With HSE, we obtain for BaCuScTe3 in Cmcm, #63 a net magnetic moment of 0.00 μB/formula unit.
With r2SCAN+rVV10, we obtain for AgSbI4 in P2/m, #10 a net magnetic moment of 0.00 μB/formula unit.
Calculations on Cs4Sb2IBrCl10 in Cmmm, #65 with HSEsol yield a net magnetic moment of 0.00 μB/formula unit.
Calculations on CsRb2Au3Bi2 in P63/mmc, #194 with r2SCAN+rVV10 yield a net magnetic moment of 0.00 μB/formula unit.
With r2SCAN+rVV10, we obtain for orthorhombic dicalcium germanide a net magnetic moment of 0.00 μB/formula unit.
With HSEsol, we obtain for Cs2SnF6 in P-3m1 a net magnetic moment of 0.00 μB/formula unit.
With r²SCAN, we obtain for ZrGeAs in P4/nmm, #129 a net magnetic moment of 0.00 μB/formula unit.
Calculations on SrBe3P3 in Pm-3n, #223 with GGA-PBEsol yield a net magnetic moment of 0.00 μB/formula unit.